Computed values

hexagonal Sr2Zn3Al (P-6m2) | r²SCAN | ΔE_hull: 21 meV per atom | E_coh: 2.18 eV atom⁻¹ | electronic DOS g(EF): 0.64 per eV per atom | bare Sommerfeld coefficient: 9.06 mJ/(mol K²) | crystal density: 4.32 g/cm3
trigonal MgCu2In2 (P-3m1) | r²SCAN | ΔE_hull: 0.0 meV per atom | E_coh: 2.98 eV atom⁻¹ | electronic DOS g(EF): 0.17 per eV per atom | bare Sommerfeld coefficient: 2.05 mJ/(mol K²) | crystal density: 6.94 g/cm3
orthorhombic Mo5FeRh6 (Immm) | r²SCAN | ΔE_hull: 49 meV per atom | E_coh: 5.61 eV atom⁻¹ | electronic DOS g(EF): 0.59 per eV per atom | bare Sommerfeld coefficient: 16.7 mJ/(mol K²) | crystal density: 11.18 g/cm3
orthorhombic Mg2Ni (Fddd) | r²SCAN | ΔE_hull: 0.0 meV per atom | E_coh: 2.81 eV atom⁻¹ | electronic DOS g(EF): 0.42 per eV per atom | bare Sommerfeld coefficient: 2.97 mJ/(mol K²) | crystal density: 3.55 g/cm3; vs observed: Mg2Ni (hexagonal, P6222): density = 3.43 g/cm³ (calculated from unit cell)
tetragonal LaMgCo2Ge2 (P4mm) | r²SCAN | ΔE_hull: 100 meV per atom | E_coh: 4.20 eV atom⁻¹ | electronic DOS g(EF): 0.52 per eV per atom | bare Sommerfeld coefficient: 7.38 mJ/(mol K²) | crystal density: 6.36 g/cm3
monoclinic PtAuSn6 (C2/m) | r²SCAN | ΔE_hull: 60 meV per atom | E_coh: 3.72 eV atom⁻¹ | electronic DOS g(EF): 0.50 per eV per atom | bare Sommerfeld coefficient: 9.44 mJ/(mol K²) | crystal density: 8.44 g/cm3 | formation energy E_f calculated with spin–orbit coupling (SOC): -0.145 eV atom⁻¹
hexagonal SrIr6Ge3Si (P-6m2) | r²SCAN | ΔE_hull: 0.0 meV per atom | E_coh: 6.09 eV atom⁻¹ | electronic DOS g(EF): 0.30 per eV per atom | bare Sommerfeld coefficient: 7.8 mJ/(mol K²) | crystal density: 14.34 g/cm3 | formation energy E_f calculated with spin–orbit coupling (SOC): -0.527 eV atom⁻¹
Eu3S4 (I-43d) | r²SCAN | ΔE_hull: 0.0 meV per atom | E_coh: 4.81 eV atom⁻¹ | electronic DOS g(EF): 1.49 per eV per atom | bare Sommerfeld coefficient: 24.57 mJ/(mol K²) | crystal density: 6.15 g/cm3; vs observed: density = 6.27 g/cm³ (x-ray)
monoclinic Tl2CaIrO6 (P21/c) | r²SCAN | ΔE_hull: 32 meV per atom | E_coh: 4.37 eV atom⁻¹ | electronic DOS g(EF): 0.20 per eV per atom | bare Sommerfeld coefficient: 4.6 mJ/(mol K²) | crystal density: 9.30 g/cm3 | formation energy E_f calculated with spin–orbit coupling (SOC): -1.319 eV atom⁻¹
orthorhombic Ca3RhP2 (Pnma) | r²SCAN | ΔE_hull: 65 meV per atom | E_coh: 4.21 eV atom⁻¹ | electronic DOS g(EF): 0.30 per eV per atom | bare Sommerfeld coefficient: 4.20 mJ/(mol K²) | crystal density: 3.53 g/cm3
Pd3Au2Sn2 (R-3m) | r²SCAN | ΔE_hull: 65 meV per atom | E_coh: 3.97 eV atom⁻¹ | electronic DOS g(EF): 0.39 per eV per atom | bare Sommerfeld coefficient: 6.37 mJ/(mol K²) | crystal density: 12.64 g/cm3 | formation energy E_f calculated with spin–orbit coupling (SOC): -0.300 eV atom⁻¹
monoclinic Y2Au4Zn (C2/m) | r²SCAN | ΔE_hull: 88 meV per atom | E_coh: 4.07 eV atom⁻¹ | electronic DOS g(EF): 0.41 per eV per atom | bare Sommerfeld coefficient: 6.86 mJ/(mol K²) | crystal density: 11.84 g/cm3 | formation energy E_f calculated with spin–orbit coupling (SOC): -0.734 eV atom⁻¹
rhombohedral Ti2AuN (R-3m) | r²SCAN | ΔE_hull: 42 meV per atom | E_coh: 5.61 eV atom⁻¹ | electronic DOS g(EF): 0.26 per eV per atom | bare Sommerfeld coefficient: 2.48 mJ/(mol K²) | crystal density: 9.51 g/cm3 | formation energy E_f calculated with spin–orbit coupling (SOC): -1.232 eV atom⁻¹
cubic Bi12O16(PO4) (I23) | r²SCAN | ΔE_hull: 19 meV per atom | E_coh: 4.07 eV atom⁻¹ | electronic DOS g(EF): 0.17 per eV per atom | bare Sommerfeld coefficient: 13.5 mJ/(mol K²) | crystal density: 8.89 g/cm3 | formation energy E_f calculated with spin–orbit coupling (SOC): -1.273 eV atom⁻¹
LaNiAgGe2 (I-4m2) | r²SCAN | ΔE_hull: 125 meV per atom | E_coh: 4.37 eV atom⁻¹ | electronic DOS g(EF): 0.43 per eV per atom | bare Sommerfeld coefficient: 5.05 mJ/(mol K²) | crystal density: 7.84 g/cm3
PdCu2Zn2 (Immm) | r²SCAN | ΔE_hull: 88 meV per atom | E_coh: 3.17 eV atom⁻¹ | electronic DOS g(EF): 0.34 per eV per atom | bare Sommerfeld coefficient: 4.05 mJ/(mol K²) | crystal density: 9.30 g/cm3
tetragonal Sr2CuAu3Ge4 (P-4m2) | r²SCAN | ΔE_hull: 22 meV per atom | E_coh: 3.80 eV atom⁻¹ | electronic DOS g(EF): 0.35 per eV per atom | bare Sommerfeld coefficient: 8.3 mJ/(mol K²) | crystal density: 8.93 g/cm3 | formation energy E_f calculated with spin–orbit coupling (SOC): -0.487 eV atom⁻¹
orthorhombic HfZr2FeRh2Al3 (Amm2) | r²SCAN | ΔE_hull: 66 meV per atom | E_coh: 5.60 eV atom⁻¹ | electronic DOS g(EF): 0.50 per eV per atom | bare Sommerfeld coefficient: 10.71 mJ/(mol K²) | crystal density: 7.76 g/cm3 | formation energy E_f calculated with spin–orbit coupling (SOC): -0.701 eV atom⁻¹
orthorhombic Ti2NiPd (Pmm2) | r²SCAN | ΔE_hull: 69 meV per atom | E_coh: 4.94 eV atom⁻¹ | electronic DOS g(EF): 0.93 per eV per atom | bare Sommerfeld coefficient: 8.80 mJ/(mol K²) | crystal density: 7.49 g/cm3
orthorhombic Y2Ir5Zn5 (Pmmm) | r²SCAN | ΔE_hull: 76 meV per atom | E_coh: 4.77 eV atom⁻¹ | electronic DOS g(EF): 0.54 per eV per atom | bare Sommerfeld coefficient: 15.1 mJ/(mol K²) | crystal density: 12.2 g/cm3 | formation energy E_f calculated with spin–orbit coupling (SOC): -0.505 eV atom⁻¹
MgPd2Zn5 (Pbam) | r²SCAN | ΔE_hull: 46 meV per atom | E_coh: 2.53 eV atom⁻¹ | electronic DOS g(EF): 0.28 per eV per atom | bare Sommerfeld coefficient: 5.36 mJ/(mol K²) | crystal density: 8.14 g/cm3
tetragonal NiRh4Pd (P4/mmm) | r²SCAN | ΔE_hull: 71 meV per atom | E_coh: 5.02 eV atom⁻¹ | electronic DOS g(EF): 1.43 per eV per atom | bare Sommerfeld coefficient: 20.16 mJ/(mol K²) | crystal density: 11.8 g/cm3
tetragonal Co5Al4Ge (P4/mmm) | r²SCAN | ΔE_hull: 37 meV per atom | E_coh: 4.60 eV atom⁻¹ | electronic DOS g(EF): 0.26 per eV per atom | bare Sommerfeld coefficient: 6.1 mJ/(mol K²) | crystal density: 6.86 g/cm3
MgTi3N4 (Cmmm) | r²SCAN | ΔE_hull: 0.0 meV per atom | E_coh: 6.13 eV atom⁻¹ | electronic DOS g(EF): 0.31 per eV per atom | bare Sommerfeld coefficient: 5.84 mJ/(mol K²) | crystal density: 4.87 g/cm3
monoclinic Eu2MgTcO6 (C2/m) | r²SCAN | ΔE_hull: 0.0 meV per atom | E_coh: 5.68 eV atom⁻¹ | electronic DOS g(EF): 0.80 per eV per atom | bare Sommerfeld coefficient: 18.8 mJ/(mol K²) | crystal density: 7.27 g/cm3
orthorhombic La2Mg4RuAg (Amm2) | r²SCAN | ΔE_hull: 9 meV per atom | E_coh: 3.20 eV atom⁻¹ | electronic DOS g(EF): 0.71 per eV per atom | bare Sommerfeld coefficient: 13.36 mJ/(mol K²) | crystal density: 4.97 g/cm3
orthorhombic La4GaSbN (Cmcm) | r2SCAN+rVV10 | ΔE_hull: 70 meV per atom | E_coh: 5.01 eV atom⁻¹ | electronic DOS g(EF): 0.71 per eV per atom | bare Sommerfeld coefficient: 11.69 mJ/(mol K²) | crystal density: 6.32 g/cm3 | formation energy E_f calculated with spin–orbit coupling (SOC): -1.074 eV atom⁻¹
triclinic Cr6O11 (P-1) | r2SCAN+U | ΔE_hull: 12 meV per atom | electronic DOS g(EF): 0.28 per eV per atom | bare Sommerfeld coefficient: 11.1 mJ/(mol K²) | crystal density: 4.94 g/cm3
hexagonal Mn4CuAlC2 (P-6m2) | r²SCAN | ΔE_hull: 58 meV per atom | E_coh: 4.54 eV atom⁻¹ | electronic DOS g(EF): 0.24 per eV per atom | bare Sommerfeld coefficient: 4.40 mJ/(mol K²) | crystal density: 6.23 g/cm3
tetragonal NbRu2Ir (P4/mmm) | r²SCAN | ΔE_hull: 7 meV per atom | E_coh: 6.90 eV atom⁻¹ | electronic DOS g(EF): 0.93 per eV per atom | bare Sommerfeld coefficient: 8.76 mJ/(mol K²) | crystal density: 13.85 g/cm3 | formation energy E_f calculated with spin–orbit coupling (SOC): -0.366 eV atom⁻¹
Sr3Ag9Ga2 (Immm) | r²SCAN | ΔE_hull: 74 meV per atom | E_coh: 2.84 eV atom⁻¹ | electronic DOS g(EF): 0.40 per eV per atom | bare Sommerfeld coefficient: 13.2 mJ/(mol K²) | crystal density: 7.26 g/cm3
CaOsO3 (Pnma) | r²SCAN | ΔE_hull: 86 meV per atom | E_coh: 5.71 eV atom⁻¹ | electronic DOS g(EF): 0.30 per eV per atom | bare Sommerfeld coefficient: 3.55 mJ/(mol K²) | crystal density: 8.05 g/cm3 | formation energy E_f calculated with spin–orbit coupling (SOC): -1.975 eV atom⁻¹